Simulation summary

According to Boltzmann equation in PET-OMat, on a structure that the potential relaxed and DFT didn't, with Li's mass set to 63.5, LiMnVO4 (Cmcm) (temperature: 300, mass of: Li, mass: 63.5) has a share of the lattice thermal conductivity that is tunnelling between modes at 300 K by the Boltzmann equation in a learned potential, with one element's mass changed of 14.60 %, a share of the heat-carrying phonons' scattering that is by four-phonon collisions at 300 K by the Boltzmann equation in a learned potential, with one element's mass changed of 12.8 %, a free path beyond which half of the heat is carried at 300 K by the Boltzmann equation in a learned potential, with one element's mass changed of 13.4 nm, a lattice thermal conductivity along a at 300 K by the Boltzmann equation in a learned potential, with one element's mass changed of 2.08 W/(m K), a lattice thermal conductivity along b at 300 K by the Boltzmann equation in a learned potential, with one element's mass changed of 3.01 W/(m K) and a lattice thermal conductivity along c at 300 K by the Boltzmann equation in a learned potential, with one element's mass changed of 3.24 W/(m K).